DFT results

Crystal  Space group  System  Method  Remark  Result  observed
Ga3AlN4  Pm, monoclinic  V_N, 1a site at (0.88, 0, 0.67)  r2SCAN with HSE06 band edges  further charges may be stable  unpaired electrons (charge +3) 0.00; unpaired electrons (charge +1) 0.00; unpaired electrons (charge 0) 1; unpaired electrons (charge -1) 0.00  -
hexagonal Pt2B(0001)/tetragonal InGaSb2(100) [zincblende (110)]  -  -  r2SCAN+rVV10  -  shortest distance across 2.61 Å; interface dipole 1.16 eV  -
KNaSe  Pnma, orthorhombic  -  r2SCAN+rVV10  -  mean on site force constant (K) 31 N/m; mean on site force constant (Na) 39 N/m; mean on site force constant (Se) 56 N/m  -
Ca2Pt3Sn  R-3m, rhombohedral  -  DFT (r2SCAN)  -  formation energy -0.97 eV per atom  -
Fm-3m TiN(100) on Fm-3m NaF(100), fit 2  -  -  r2SCAN+rVV10  -  shortest distance across 2.61 Å; interface dipole 0.873 eV  -
Mn5Ge3  I4/mcm, tetragonal  -  DFT-PBEsol  doubtful: the reference from which the result counts may be unsound  formation energy -0.09 eV per atom  -
ZrOS  P213, cubic  valence-band holes  HSE06 + SOC  -  highest power factor over relaxation time (300 K) 8.6 ×10¹⁰ W/(m K² s); highest power factor over relaxation time (600 K) 27 ×10¹⁰ W/(m K² s); highest power factor over relaxation time (900 K) 44 ×10¹⁰ W/(m K² s)  -
La3Ag2Ga3  Cmcm, orthorhombic  -  DFT (r2SCAN)  -  width of hyperbolic range 0.00 eV; mean interband ε2 from 800 to 2500 nm 35  -
Ag2AlBS4  I-4  S vacancy, in the growth that favours it most  r2SCAN with HSE06 band edges  further charges may be stable  formation energy with Fermi level in mid gap 2.15 eV  -
Mg2Cd3S4Se  I-4m2  -  DFT (r2SCAN)  -  lowest optical phonon at the zone centre (negative if imaginary) 45.02 cm⁻¹  -
Zr2S  Pnnm, orthorhombic  calculated at 600 K  DFT (r2SCAN)  -  median free path (heat carriers) 28 nm; median speed (heat carriers) 3.0 km/s; median lifetime (heat carriers) 9.4 ps  -
cubic C(110) on monoclinic BaBiO3(111)  -  -  r2SCAN+rVV10 with HSE06 band edges  -  valence offset (film less substrate) -1.15 eV; conduction offset (film less substrate) 3.56 eV  -
BaZn2Sn2  P4/nmm  -  PBEsol + SOC  -  plasma energy (a) 5.3 eV; plasma energy (c) 2.0 eV  -
Rh3TlPbS2  R-3m  -  r2SCAN+rVV10  -  shear modulus 55 GPa; Young's modulus 142 GPa  -
Al2SiS  I-42d, tetragonal  -  r2SCAN + SOC  -  undoped Seebeck coefficient with scattering by density of states (900 K) -770 μV/K  -
Hf2Cu3Ga  Fmmm, orthorhombic  -  optB88-vdW  -  density of states within about 0.4 eV of the Fermi level 0.687 states/eV per atom  -
Cs3MnS3  Cmce, orthorhombic  -  DFT (r2SCAN)  -  mean spins with what they induce (Mn) 3.83 μB  -
FeB  Pnma, orthorhombic  -  DFT (r2SCAN)  -  density 6.85 g/cm³; energy above competing phases 12 meV/atom; states at Fermi level 0.45 per eV per atom  FeB (orthorhombic, Pnma): density = 6.7 g/cm³
Li5TlO4  P42/nmc  interstitial Li, in the growth that favours it most  r2SCAN with HSE06 band edges  further charges may be stable  formation energy with Fermi level in mid gap -0.06 eV  -
chalcopyrite-type LiPN2  -  calculated at 300 K  DFT (r2SCAN)  -  frequency below which heat is carried in 100 nm grains (50%) 188 cm-1; frequency below which heat is carried in 100 nm grains (90%) 372 cm-1  -
Rb3TiCl4F2  I4/mmm, tetragonal  -  r2SCAN+U+rVV10 shifted to the HSE06 gap  -  refractive index at 589 nm (across c) 1.61; refractive index at 589 nm (along c) 1.58  -
NaCdSb  Pnma, orthorhombic  -  r2SCAN + SOC  The undoped crystal's own electrons and holes change the coefficient by 10 μV/K or more up to 10¹⁸ per cm³ at 300 K, up to 10¹⁹ at 600 K and up to 10²⁰ at 900 K, and the second set's often at heavier doping and lower temperature too. Those values, of which some even have their sign reversed, hang on the gap, and on giving electrons and holes the same relaxation time. r2SCAN usually makes a gap too narrow. HSE06 gives these bands a gap of 0.43 eV  undoped Seebeck coefficient with scattering by density of states (300 K) -305 μV/K; undoped Seebeck coefficient with scattering by density of states (600 K) -225 μV/K; undoped Seebeck coefficient with scattering by density of states (900 K) -171 μV/K  -
wurtzite-stannite MnCu2SiS4  -  -  hybrid DFT (HSE06)  -  lowest optical phonon at the zone centre (negative if imaginary) 59.89 cm⁻¹  -
TmCoGe  Pnma, orthorhombic  -  DFT (r2SCAN)  metallic, and in good metals electrons carry most of the heat  bulk over shear modulus 1.44; longitudinal sound speed 4.51 km/s; transverse sound speed 2.71 km/s; mean sound speed 3.00 km/s; Debye temperature 347 K; minimum lattice thermal conductivity 0.84 W/(m K)  -
Mg2NiGaO6  R3, rhombohedral  ε_biax = +1% in the (0001) plane  DFT-PBEsol  -  net magnetic moment 0.10 μB per atom  -
HfZrZn2  Fm-3m, cubic  -  DFT (r2SCAN)  -  states at Fermi level with spin-orbit coupling 0.18 per eV per atom; cohesive energy with spin-orbit coupling 3.92 eV/atom  -
HoCuS2  Pnma, orthorhombic  -  DFT (r2SCAN)  -  static dielectric constant 14.6  -
Ag2ZnGeSe2Te2  C2  -  HSE12  -  calculated band gap 0.86 eV  -
BiCu3O4  Pm-3n  -  DFT (r2SCAN)  -  net magnetic moment 0.00 μB per atom  -
C6H7BrN2O3Pb  P21/c  -  r2SCAN+rVV10  -  energy above hull 172 meV/atom; cohesive energy 4.73 eV/atom; density 3.14 g/cm³; formation energy with spin-orbit coupling -0.452 eV/atom  -
BaPd(SO4)2  C2/m, monoclinic  Cl_O, Wyck. 4i, x/a = 0.36, y/b = 0, z/c = 0.03  r2SCAN with HSE06 band edges  -  unpaired electrons (charge +1) 0.00; unpaired electrons (charge 0) 1; unpaired electrons (charge -1) 0.00  -
LaCrOS2  Pnma  -  hybrid DFT (HSE06)  -  calculated band gap 2.05 eV  -